{"formula": "Al₂MoAs₂S₂", "sg": "No. 160", "xc": "r2SCAN", "unit cell volume (hexagonal axes) [Å³]": 436.2, "number of atoms in the cell": 21, "volume per atom [Å³]": 20.77}
{"formula": "TiPt2Ni", "sg": "I4/mmm", "xc": "r2SCAN", "unit cell volume (Z = 2) [Å³]": 111.7}
{"formula": "BP", "sg": "No. 225", "xc": "SevenNet-l3i5 (machine-learned potential)", "unit cell volume [Å³]": 85.28, "number of formula units Z": 4, "volume per atom [Å³]": 10.66}
{"formula": "Zn₅SbO₇F", "sg": "No. 44", "xc": "HSE06", "unit cell volume [Å³]": 637.3, "number of formula units Z": 4}
{"formula": "WNa₃O₃F₃", "sg": "No. 146", "xc": "HSE06", "unit cell volume (hexagonal axes, 30 atoms) [Å³]": 404.8}
{"formula": "rhombohedral AlF₃", "xc": "PBE", "unit cell volume (hexagonal axes, 24 atoms) [Å³]": 278.9, "volume per atom [Å³]": 11.62}
{"formula": "penroseite (NiSe₂)", "xc": "PBE", "unit cell volume (Z = 4) [Å³]": 209.3}
{"formula": "Ga₂CaGeN₄", "sg": "No. 121", "xc": "HSE06", "unit cell volume (16 atoms) [Å³]": 199.0}
{"formula": "ZnAu₈Sc₂", "sg": "No. 71", "xc": "r2SCAN", "unit cell volume (Z = 2) [Å³]": 396.2}
{"formula": "CoSrO₃", "sg": "No. 33", "xc": "r2SCAN+U", "unit cell volume [Å³]": 243.2, "number of formula units Z": 4}
{"formula": "NaBi", "sg": "P63/mmc", "xc": "PBEsol", "unit cell volume (4 atoms) [Å³]": 118.8}
{"formula": "GaCoMnMo", "sg": "No. 216", "xc": "r2SCAN", "remark": "doubtful", "unit cell volume [Å³]": 211.7, "number of atoms in the cell": 16}
{"formula": "GaTaTi₂H", "sg": "No. 123", "xc": "r2SCAN", "unit cell volume (5 atoms) [Å³]": 67.35}
{"formula": "Hf2VSi2", "sg": "P4/mbm", "xc": "PBEsol", "unit cell volume (Z = 2) [Å³]": 161.0}
{"formula": "Sr2BN2Br", "sg": "R-3m", "xc": "PET-OMAD-S (machine-learned potential)", "unit cell volume (hexagonal axes) [Å³]": 380.5, "number of atoms in the cell": 18, "volume per atom [Å³]": 21.14}
{"formula": "MgLi₂Si", "sg": "No. 215", "xc": "r2SCAN", "unit cell volume (Z = 4) [Å³]": 255.8}
{"formula": "CuBC4N4", "sg": "P-43m", "xc": "r2SCAN", "unit cell volume [Å³]": 156.2, "number of formula units Z": 1}
{"formula": "Hf₁₀ScN₁₂", "sg": "No. 156", "xc": "r2SCAN", "unit cell volume (23 atoms) [Å³]": 270.9, "volume per atom [Å³]": 11.78}
{"formula": "Cu₃In₂", "sg": "No. 166", "xc": "PBEsol", "unit cell volume (hexagonal axes, Z = 3) [Å³]": 249.7}
{"formula": "ZnPt₃Sr₂", "sg": "No. 166", "xc": "r2SCAN", "unit cell volume (hexagonal axes) [Å³]": 357.2, "number of formula units Z": 3}
{"formula": "Mg3Hg2STe4", "sg": "Cm", "xc": "PET-OMAD-S (machine-learned potential)", "unit cell volume (20 atoms) [Å³]": 631.7}
{"formula": "Cu3Au-type PtNi₃", "xc": "MACE-MPA-0 (machine-learned potential)", "unit cell volume [Å³]": 48.85, "number of formula units Z": 1}
{"formula": "cubic Fe₃O₄", "xc": "B3LYP", "unit cell volume (Z = 8) [Å³]": 609.3, "volume per atom [Å³]": 10.88}
{"formula": "Si₃C₂Ge", "sg": "No. 31", "xc": "PBEsol", "unit cell volume [Å³]": 153.6, "number of formula units Z": 2}